At the Boltzmann equation in r2SCAN level, Rb2AlB3O7 [P21/c] (temperature: 300) shows a mode-averaged phonon linewidth normalized by frequency at 300 K with the r2SCAN meta-GGA of 6.2 % and a relative coherence contribution to the lattice thermal conductivity at 300 K (r2SCAN) of 59 %.